formula; symmetry; system; functional; remark; result
K2LiMnAs2; Ibam; -; r2SCAN + SOC; -; spin magnetisation 0.31 T
AlCu2F6; Pnnm, no. 58; -; r2SCAN+U; -; "mean Bader charge (Cu) 1.16 e; mean Bader charge (Al) 2.64 e; mean Bader charge (F) -0.83 e"
Br5Hg2Nb; I4mm, no. 107; -; r2SCAN+rVV10; -; sizes of spin moments (with spin-orbit coupling, Nb) 0.30 μB
ScMgNi4; F-43m; -; r²SCAN; -; "shear modulus 73.4 GPa; Young's modulus 189 GPa; Poisson ratio 0.29; density 6.45 g/cm³; hydrostatic bulk modulus 150 GPa; universal anisotropy index 0.17"
O4RhTa; I41md, no. 109; -; r²SCAN; -; "electron mass (in the ab plane) 3.4 m_e; electron mass (along c) 1.4 m_e"
Ag3As2CsRb2; R-3m, no. 166; -4.5% biaxial strain in the (0001) plane; PBEsol; -; "hole mass (harmonic mean over directions) 0.351 m_e; energy relative to the unstrained cell 17.27 meV/atom; mean in-plane stress, positive in tension -2.224 GPa"
Ba2PPd3; Pmm2, no. 25; -; r²SCAN; -; "electrons per atom (filled shells, Ba 5p) 6.0; band centre from the Fermi level (filled shells, Ba 5p) -13.38 eV; electrons per atom (filled shells, Pd 4d) 9.5; band centre from the Fermi level (filled shells, Pd 4d) -2.65 eV; electrons per atom (filled shells, P 3p) 4.1; band centre from the Fermi level (filled shells, P 3p) -2.90 eV"
I4RbTl3; Cmmm, no. 65; -; HSE06; -; "lattice constant a 10.18 Å; lattice constant b 14.38 Å; lattice constant c 5.086 Å; density 5.381 g/cm³; mean distance to the nearest neighbour 3.571 Å"
Lu3Cu4Si4; Immm; -; r²SCAN; -; "shear modulus 90 GPa; Young's modulus 216 GPa"
amorphous Si56Li29Y15 oxide; -; -; r2SCAN+rVV10; a learned potential made the glass; "density 2.948 g/cm³; Young's modulus 77.700 GPa; mean coordination of the cations 4.343; mean bond length 1.873 Å; formation energy -3.018 eV/atom"
Ba4Bi6In5; Cmc21, no. 36; -; r2SCAN+rVV10; -; states at Fermi level with spin-orbit coupling 0.33 per eV per atom
LiGaGeO4; Imma; (110) surface; r²SCAN; may be polar; surface energy 1.35 J/m²
AgAu4Ni4PdSr2; C2, no. 5; -; PBEsol; -; energy of formation -0.23 eV per atom
Al2Co3Ti; P4/mmm, no. 123; -; r²SCAN; -; "lattice constant a 2.893 Å; lattice constant c 8.596 Å; density 6.433 g/cm³; mean distance to the nearest neighbour 2.487 Å; mean distance from Ti to its 8 nearest neighbours 2.502 Å"
Cs2GdLaO4; P-3m1, no. 164; -; HSE06; -; calculated band gap 4.25 eV
CoHfNiSi3; R3m, no. 160; at 4 GPa; r²SCAN; -; lowest optical phonon at the zone centre (negative if imaginary) 117.8 cm⁻¹
C26H16Se2; P21/c, no. 14; -; vdW-DF2; doubtful; mean electron mass 1.54 electron masses
Nb2PtS4Se2; C2/m, no. 12; -; r2SCAN+rVV10; metallic, and in good metals electrons carry most of the heat; "bulk over shear modulus 1.74; longitudinal sound speed 3.62 km/s; transverse sound speed 2.06 km/s; mean sound speed 2.29 km/s; Debye temperature 250 K; minimum lattice thermal conductivity 0.58 W/(m K)"
AgGaTe2; I-42d; -; MPB, on r2SCAN+rVV10 with the gap of HSE06; -; least pitch of two waveguides at 1550 nm 1161 nm
Ag2BaO2; I41/amd, no. 141; fluorine-on-oxygen substitution, in equilibrium with the phases into which the crystal would decompose; r2SCAN with HSE06 band edges; -; "formation energy with Fermi level at valence band top (charge 0) 2.71 eV; formation energy with Fermi level at valence band top (charge -1) 4.84 eV"
Cd2Mg2SeTe3; C2, no. 5; -; HSE06; -; "electronic permittivity 5.71; refractive index 2.39; birefringence 0.005; reflectance below the gap 0.168; electronic polarisability 37.5 Å³ per formula unit"
RuPt5; C2/m; -; r²SCAN; -; "mean Bader charge (Ru) 0.48 e; mean Bader charge (Pt) -0.10 e"
Au3Mg4Sn; R-3m, no. 166; -; r²SCAN; -; "interband ε2 (3 eV) 4.3; interband ε2 (5 eV) 3.4"
Ge2HgS2; R-3m, no. 166; -; r2SCAN + SOC; -; "valence spin splitting 0.00 meV; valence spin splitting coefficient α 0.00 eV Å; conduction spin splitting 0.00 meV; conduction spin splitting coefficient α 0.00 eV Å"
AsLi2; P-62c, no. 190; -; r²SCAN; -; "interband ε2 (0.5 eV) 2.5; interband ε2 (0.75 eV) 2.5; interband ε2 (1 eV) 3.4; interband ε2 (1.25 eV) 3.2; interband ε2 (1.5 eV) 2.1; interband ε2 (2 eV) 4.2"
VMo4; C2/m; (100) surface, 6.3 Å film; MS-PBEl; -; density of states within about 0.2 eV of the Fermi level 0.842 states/eV per atom
AgSe4SiTl; I-4, no. 82; -; r²SCAN; -; energy of formation -0.38 eV per atom
MgP2Pd8; C2/m, no. 12; -; r²SCAN; -; "interband ε2 (3 eV) 10; interband ε2 (5 eV) 6.0"
AlGe3Tb2; Pnma, no. 62; -; r²SCAN; -; "states at the Fermi level per eV per atom of its element (Tb 5d) 0.55; states at the Fermi level per eV per atom of its element (Al 3p) 0.14; states at the Fermi level per eV per atom of its element (Ge 4s) 0.026; states at the Fermi level per eV per atom of its element (Ge 4p) 0.23"
BiGaO6Te; P312, no. 149; nitrogen-on-oxygen substitution; r2SCAN with HSE06 band edges; further charges may be stable; "unpaired electrons (charge 0) 1; unpaired electrons (charge -1) 0.00"
Y2In on AlN(0001); -; -; r2SCAN with HSE06 band edges; this method failed its lab check; "electron barrier 3.10 eV; hole barrier 2.50 eV"
In4Sn5; I4/mmm, no. 139; gallium-on-tin substitution (next to 8 In and 4 Sn), 1 in 15; PET-OMAD-S (machine-learned potential); -; substitution energy 0.19 eV